## Sn2NpMnS5 in #36
r2SCAN+rVV10 results
zz component of the Mn electric-field-gradient tensor in its principal axis system: -3.30 ×10²¹ V/m²
EFG asymmetry (Mn): 0.89
size of the Mn NMR quadrupolar coupling C_Q: 26.3 MHz
highest NQR transition frequency for Mn: 7.09 MHz

## BiAgKCl5 in #15
r2SCAN+rVV10 results
zz component of the Bi electric-field-gradient tensor in its principal axis system: 16.6 ×10²¹ V/m²
EFG asymmetry (Bi): 0.57
size of the Bi NMR quadrupolar coupling C_Q: 169 MHz
highest NQR transition frequency for Bi: 27.4 MHz

## SnGa2Au5La in #123
r2SCAN meta-GGA results
zz component of the La electric-field-gradient tensor in its principal axis system: -1.88 ×10²¹ V/m²
EFG asymmetry (La): 0.00
size of the La NMR quadrupolar coupling C_Q: 9.39 MHz
highest NQR transition frequency for La: 2.01 MHz
zz component of the Ga electric-field-gradient tensor in its principal axis system: 1.51 ×10²¹ V/m²
EFG asymmetry (Ga): 0.00

## Ga2Pd3Sr in #191
r2SCAN meta-GGA results
zz component of the Sr electric-field-gradient tensor in its principal axis system: 3.80 ×10²¹ V/m²
EFG asymmetry (Sr): 0.00
size of the Sr NMR quadrupolar coupling C_Q: 28.1 MHz
highest NQR transition frequency for Sr: 4.68 MHz
zz component of the Pd electric-field-gradient tensor in its principal axis system: -5.65 ×10²¹ V/m²
EFG asymmetry (Pd): 0.55

## Sr3Y3MgSe8 in R-3m
r2SCAN+rVV10 results
zz component of the Mg electric-field-gradient tensor in its principal axis system: 0.03 ×10²¹ V/m²

## Ga3CoLa3 in #12
r2SCAN meta-GGA results
zz component of the Co electric-field-gradient tensor in its principal axis system: 1.16 ×10²¹ V/m²
EFG asymmetry (Co): 0.63
size of the Co NMR quadrupolar coupling C_Q: 11.8 MHz
highest NQR transition frequency for Co: 2.42 MHz

## ZrGaKCl6 in #102
r2SCAN+rVV10 results
zz component of the K electric-field-gradient tensor in its principal axis system: 0.037 ×10²¹ V/m²
EFG asymmetry (K): 0.55
size of the K NMR quadrupolar coupling C_Q: 0.055 MHz
highest NQR transition frequency for K: 0.029 MHz
zz component of the Ga electric-field-gradient tensor in its principal axis system: -1.40 ×10²¹ V/m²
EFG asymmetry (Ga): 0.87

## C6H7BrClN in P-1
r2SCAN+rVV10 results
zz component of the N electric-field-gradient tensor in its principal axis system: 2.19 ×10²¹ V/m²
EFG asymmetry (N): 0.21
size of the N NMR quadrupolar coupling C_Q: 1.08 MHz
highest NQR transition frequency for N: 0.870 MHz
zz component of the Br electric-field-gradient tensor in its principal axis system: -5.81 ×10²¹ V/m²
EFG asymmetry (Br): 0.89

## Y4Fe2Ga5 in P2/m
r2SCAN meta-GGA results
zz component of the Fe electric-field-gradient tensor in its principal axis system: 4.72 ×10²¹ V/m²
EFG asymmetry (Fe): 0.23

## Ni2Zr3Hf in #99
r2SCAN meta-GGA results
zz component of the Hf electric-field-gradient tensor in its principal axis system: 9.00 ×10²¹ V/m²
EFG asymmetry (Hf): 0.06
size of the Hf NMR quadrupolar coupling C_Q: 733 MHz
highest NQR transition frequency for Hf: 157 MHz

## MoNb6Ta5 in #65
r2SCAN meta-GGA results
zz component of the Mo electric-field-gradient tensor in its principal axis system: 1.28 ×10²¹ V/m²
EFG asymmetry (Mo): 0.35
size of the Mo NMR quadrupolar coupling C_Q: 0.684 MHz
highest NQR transition frequency for Mo: 0.200 MHz

## Ba2RuZnN in P4/mmm
r2SCAN+rVV10 results
zz component of the N electric-field-gradient tensor in its principal axis system: -5.51 ×10²¹ V/m²
EFG asymmetry (N): 0.00
size of the N NMR quadrupolar coupling C_Q: 2.72 MHz
highest NQR transition frequency for N: 2.04 MHz